Calculated properties

Q: What does r2SCAN give for Ba3MgAg2 (space group P4/mmm)?
A: The 450 nm reflectance is 54 %, the 550 nm reflectance is 40 %, the 633 nm reflectance is 32 % and the 650 nm reflectance is 30 %.

Q: What does HSE06 give for wurtsalt ZnZrN$_{2}$?
A: The computed band gap is 3.25 eV.

Experimentally, CoSi (P213) has a formation enthalpy of -24 kcal/mol (FeSi type).
Task: estimate the r²SCAN+D4 result for FeSi-type cobalt monosilicide.
Answer: heat of formation -0.53 eV per atom

Q: What does r²SCAN+rVV10 with HSE06 band edges give for Y on Zn's site in Y2ZnSe4 (space group Fd-3m)?
A: The donor level (+/0) above E$_{v}$ is 1.04 eV and the donor level (+/0) below E$_{c}$ is 0.01 eV.

Q: What does r²SCAN + SOC give for Nb4VSn2 (space group R-3m)?
A: The spin magnetization is 0.12 T.

Q: What does MACE-MPA-0 (machine-learned potential) give for orthorhombic NiCo$_{3}$Al$_{4}$ (space group Cmmm)?
A: The atomic volume is 11.7 Å³/atom.

Task: estimate the HSE06 + SOC result for free carriers (electrons) in orthorhombic BaSi$_{2}$O$_{2}$N$_{2}$ (space group Pbcn).
Answer: largest ratio of power factor to scattering time at 300 K 8.0 ×10¹⁰ W/(m K² s), largest ratio of power factor to scattering time at 600 K 16 ×10¹⁰ W/(m K² s) and largest ratio of power factor to scattering time at 900 K 24 ×10¹⁰ W/(m K² s)

Task: estimate the r²SCAN+rVV10 result for monoclinic K$_{2}$USnTe$_{4}$ (space group P2/m).
Answer: electron effective mass m$_{e}$* along the b direction 2.8 m_0 and electron effective mass along a direction 4° from [10$\bar{1}$] 33 m_0